PET-OMAD-S (machine-learned potential) run on zinc-blende InP in F-43m, at 2 GPa finished: longitudinal sound speed in the polycrystalline material = 4.872 km s⁻¹, shear sound speed (polycrystalline) = 2.516 km s⁻¹, Debye temperature from elastic constants = 288.1 K; vs experiment: InP (F-43m) at ambient pressure: longitudinal speed of sound 4.99 km/s, Debye temperature 420 K; InP (zincblende, F-43m) at ambient pressure: transverse speed of sound 3.103 km/s (300 K, one of two shear modes)